According to r2SCAN+rVV10, the cubic germanium(110)/tetragonal AlGaAs2(112) [zincblende (110)] interface, coincidence cell 2 has a work of separation of 2.11 J/m², a shortest distance across of 2.44 Å and an interface dipole of 0.22 eV.

According to r2SCAN+rVV10, the cubic aluminum phosphide (100)/rock-salt thulium nitride (100) interface has a work of separation of 1.63 J/m², a shortest distance across of 1.89 Å and an interface dipole of 1.86 eV.

At the r2SCAN+rVV10 level, Pd(111) on YF3(010) (β-YF3 structure) (remark: this method failed a lab check: a work of adhesion's change between two substrates) shows a work of separation of 0.500 J/m², a work of adhesion (at most twice the metal's surface energy) of 0.498 J/m² and a contact angle of 137 degrees.

According to r2SCAN+rVV10, Fm-3m Cu(100) on I-42m Cu2ZnGeS4(001) (remark: this method failed a lab check: work of separation) has a work of separation of 1.20 J/m².

At the r2SCAN+rVV10 level, the lead(001)/fluorite-type calcium fluoride (110) interface (remark: this method failed a lab check: a work of adhesion's change between two substrates) shows a work of separation of 0.30 J/m², a work of adhesion (at most twice the metal's surface energy) of 0.30 J/m² and a contact angle of 112 degrees.

According to r2SCAN+rVV10, the tetragonal AlGaAs2(100) [zincblende (110)]/cubic ceria(110) interface has a work of separation of 1.94 J/m², a shortest distance across of 1.77 Å and an interface dipole of 1.76 eV.

According to r2SCAN+rVV10, the orthorhombic barium titanate (010)/β-PbF2(110) interface has a work of separation of 1.23 J/m², a shortest distance across of 2.12 Å and an interface dipole of 1.14 eV.

According to r2SCAN+rVV10, Ir(001) on PbWO4(101) (scheelite structure) (remark: this method failed a lab check: a work of adhesion's change between two substrates) has a work of separation of 0.92 J/m², a work of adhesion (at most twice the metal's surface energy) of 0.92 J/m² and a contact angle of 138 degrees.

At the r2SCAN+rVV10 level, the orthorhombic platinum silicide (100)/orthorhombic ditungsten carbide (101) interface shows a work of separation of 4.23 J/m², a shortest distance across of 2.50 Å and a contact potential of 0.85 eV.

According to r2SCAN+rVV10, the rhombohedral indium monoselenide (0001)/trigonal SrGeTeO6(11-20) interface, coincidence cell 2 has a work of separation of 0.268 J/m², a shortest distance across of 2.86 Å and an interface dipole of -0.160 eV.

At the r2SCAN+rVV10 level, the tetragonal Ta2Ni(110)/rhombohedral sodium bifluoride (01-12) interface (remark: this method failed a lab check: work of separation) shows a work of separation of 0.82 J/m².

At the r2SCAN+rVV10 level, the orthorhombic strontium zinc oxide (001)/cubic boron arsenide (111)A interface, coincidence cell 2 shows a work of separation of 2.61 J/m², a shortest distance across of 1.45 Å and an interface dipole of -0.955 eV.

At the r2SCAN+rVV10 level, the tetragonal molybdenum dioxide (101)/ferroelectric orthorhombic hafnium oxide (210) interface (remark: this method failed a lab check: work of separation) shows a work of separation of 2.07 J/m².

According to r2SCAN+rVV10, R-3m CaCN2(11-20) on I-42d ZnGeP2(101), fit 3 has a work of separation of 0.920 J/m², a shortest distance across of 2.00 Å and an interface dipole of -1.35 eV.

According to r2SCAN+rVV10, P63/mmc Zr(0001) on P63/m Si3N4(10-10) (remark: this method failed a lab check: work of separation) has a work of separation of 3.55 J/m².

At the r2SCAN+rVV10 level, Pnma GaO2H(100) on Pm-3m BaSnO3(100) shows a work of separation of 0.958 J/m², a shortest distance across of 2.00 Å and an interface dipole of 0.925 eV.

At the r2SCAN+rVV10 level, the hexagonal boron nitride (0001)/rhombohedral aluminum fluoride (10-11) interface shows a work of separation of 0.173 J/m², a shortest distance across of 2.74 Å and an interface dipole of -0.161 eV.

According to r2SCAN+rVV10, the tungsten(110)/ζ-Fe2N-type ditungsten carbide (101) interface has a work of separation of 5.03 J/m², a work of adhesion (at most twice the metal's surface energy) of 5.03 J/m², a contact angle of 73.4 degrees and a spacing of 1.52 Å.

At the r2SCAN+rVV10 level, the tetragonal copper aluminum disulfide (110)/cubic silicon(110) interface, coincidence cell 2 shows a work of separation of 2.02 J/m² and a shortest distance across of 2.25 Å.

At the r2SCAN+rVV10 level, the β-PbF2(110)/tetragonal copper gallium telluride (110) interface shows a work of separation of 0.590 J/m², a shortest distance across of 1.89 Å and an interface dipole of -1.08 eV.

At the r2SCAN+rVV10 level, the iridium(001)/X1 oxyorthosilicate-type lanthanum oxyorthosilicate (−101) interface (remark: this method failed a lab check: a work of adhesion's change between two substrates) shows a work of separation of 1.38 J/m², a work of adhesion (at most twice the metal's surface energy) of 1.38 J/m² and a contact angle of 128 degrees.

According to r2SCAN+rVV10, the monoclinic Cu2SiSe3(010)/orthorhombic calcium bromide (010) interface has a work of separation of 0.218 J/m², a shortest distance across of 2.33 Å and an interface dipole of -0.0569 eV.

According to r2SCAN+rVV10, F-43m ZnSe(100) on I4mm Pb2ZrTiO6(110) [perovskite (100)] has a work of separation of 1.10 J/m², a shortest distance across of 1.93 Å and an interface dipole of 0.782 eV.

At the r2SCAN+rVV10 level, the fcc gold(100)/cubic Li2AgSb(100) interface (remark: this method failed a lab check: work of separation) shows a work of separation of 1.86 J/m².